DFT results

At the r2SCAN level, Co8NbZr3 in R3m, no. 160 shows a shear modulus of elasticity of 75.9 GPa, a Young's modulus of elasticity of 199 GPa, a Poisson ratio (ν) of 0.31, a mass density of 8.46 g/cm³, a bulk modulus of 175 GPa and an elastic anisotropy (universal index) of 0.45.
At the r2SCAN+SOC level, Na3Gd(CO3)3 in Ama2 shows a spin magnetization μ₀M of 0.42 T.
At the PBEsol level, AgPtHf in I4mm, no. 107 shows a mass density of 15.37 g/cm³, a ⟨d_NN⟩ of 2.778 Å, an a-axis lattice constant of 3.467 Å, a lattice parameter c of 8.658 Å and an average distance from the Hf site to its 14 nearest neighbors of 3.025 Å.
At the PET-MAD-S 1.6 (machine-learned potential) level, Mg4N2BrI in R-3m shows a lowest optical-branch frequency at the BZ center (negative for an imaginary mode) of 44.46 cm⁻¹.
According to rVV10, a freestanding sheet of antimony phosphide in P-1, no. 2 (N = 4 layers) (remark: doubtful) has an energy of cleavage of 0.45 J/m^2.
According to r2SCAN+SOC, Mn3TaHf2 in P6_3/mmc, no. 194 has a MCA constant of 4.75 MJ/m³ and a magnetic anisotropy energy (MAE) of 0.99 meV per magnetic atom.
At the r2SCAN level, a SiGe3 channel with an a-Hf0.6Nb0.4O2.2 dielectric (remark: a learned potential made the glass; this method failed its lab check) shows a dielectric layer mass density of 6.234 g/cm³ and an electronic contribution to the insulator's dielectric constant of 3.920.
At the PET-MAD-S 1.6 (machine-learned potential) level, ZnNiNa2O4 in P2/m, no. 10 (uniaxial strain ε = +1.2% along [100]) shows a cell volume per atom of 10.1 A^3/atom.